First-principles data

Within DFT (r2SCAN), LaCuO3 [R-3c, No. 167] (remark: With all its spins parallel, the crystal lies 90 meV per spin above this order in r2SCAN, which is far less than in the model. So its spins don't follow the model, and none of these values can be relied on) is found to have a Néel temperature TN of 718 K, a T_ord (mean field) of 930 K, a Curie–Weiss θ of -781 K, a magnon band width of 543 meV and a maximum magnon velocity of 190 km s⁻¹.
B11 TiAg [P4/nmm, No. 129] was studied in DFT (r2SCAN), where its mass density equals 7.55 g/cm³, its E_compound − E_competing phases equals -11 meV/atom, its E_coh equals 3.83 eV atom⁻¹ and its DOS at EF equals 0.33 per eV per atom.
Within DFT (r2SCAN), V6W5Ru [Immm, No. 71] is found to have an ε′(633 nm) of -2.0 and a dielectric loss factor ε″ at 633 nm wavelength of 28.
Within r2SCAN shifted to the HSE06 gap, gold(I) fluoride [I4_1/amd, No. 141] is found to have a calculated absorption onset relative to the band gap of 0.46 eV, a direct-transition absorption onset at α = 10 × 10⁴ cm⁻¹ of 3.22 eV, a direct-transition absorption coefficient α(589 nm) of 1.1 per μm and an ideal solar cell efficiency for a 0.5 μm thick absorber with direct absorption only of 17.8 %.
Within r2SCAN+U, BiCoF6 [P-1] is found to have a Curie–Weiss θ of -45 K.
P-type conduction in BaBeSiO4 [Cm, No. 8] was studied in HSE06 + SOC, where its max. power factor/τ (T = 300 K) equals 18 ×10¹⁰ W/(m K² s), its max. power factor/τ (T = 600 K) equals 36 ×10¹⁰ W/(m K² s) and its max. power factor/τ (T = 900 K) equals 46 ×10¹⁰ W/(m K² s).
The (-112) facet of Ca2Fe3IrGe4 [P1, No. 1] was studied in DFT (r2SCAN), where its surface energy σ equals 1.06 J/m².
Within DFT (r2SCAN), Tl3VSe4 [I-43m, No. 217] is found to have a mass density of 6.79 g/cm³, an E_compound − E_competing phases of -64 meV/atom and an E_coh of 3.29 eV atom⁻¹.
LuSc7In24S48 [R3, No. 146] was studied in r2SCANh, where its calculated electronic band gap Eg with SOC included equals 2.45 eV, its mass density equals 4.52 g/cm³ and its E_compound − E_competing phases equals 40 meV/atom.
RhTe [P63/mmc] was studied in PBEsol + SOC, where its plasma frequency along the a axis equals 5.3 eV and its c-axis plasma frequency equals 6.0 eV.
In experiments on unstrained Sn (α (gray tin), Fd-3m), the band gap is 0.0 eV (zero-gap). Within TM, gray tin (tin) (+0.8% uniaxial strain along [001]) is found to have a calculated electronic band gap of 0.00 eV.
orthorhombic perovskite yttrium cobaltite (no spin) was studied in r2SCAN+rVV10, where its ΔEf equals -2.68 eV atom⁻¹.